Simulation summary

[DFT (r2SCAN)] V2AlSb3 (P-4m2, tetragonal): unit cell volume (Z = 1) = 112.5 Å³
[DFT-PBE] Ru4Ge3C (R3, rhombohedral): unit cell volume (hexagonal axes) = 333.6 Å³, number of atoms in the cell = 24
[DFT (r2SCAN)] Pt2CuAl (P4/mmm, tetragonal): unit cell volume = 55.24 Å³, number of atoms in the cell = 4
[DFT (r2SCAN)] WN2 (P6422, hexagonal): unit cell volume = 186.7 Å³, number of formula units Z = 3, volume per atom = 20.74 Å³
[DFT (r2SCAN)] Fe2Ni2Ir (C2): unit cell volume (Z = 8) = 480.8 Å³, volume per atom = 12.02 Å³
[BEEF-vdW] W2Mo2S5Te3 (P3m1, trigonal): unit cell volume = 261.2 Å³, number of formula units Z = 1
[DFT (r2SCAN)] Cs2Li5Pt10 (Amm2, orthorhombic): unit cell volume (Z = 2) = 654.8 Å³
[PET-MAD-S 1.6 (machine-learned potential)] Be2Cd2SeTe3 (Amm2): unit cell volume = 430.4 Å³, number of formula units Z = 2, volume per atom = 26.90 Å³
[PBE+D3(BJ)] ordered AlSe0.5S0.5 (P-6m2, hexagonal): unit cell volume = 183.1 Å³, number of atoms in the cell = 8
[DFT-PBE] Li8AlAs (R-3m, rhombohedral): unit cell volume (hexagonal axes, 30 atoms) = 484.8 Å³
[PET-OMat-S (machine-learned potential)] FeRh2S4 (P-1, triclinic): unit cell volume (7 atoms) = 113.5 Å³
[rev-vdW-DF2] AlBN2 (Pmm2): unit cell volume = 86.47 Å³, number of formula units Z = 2, volume per atom = 10.81 Å³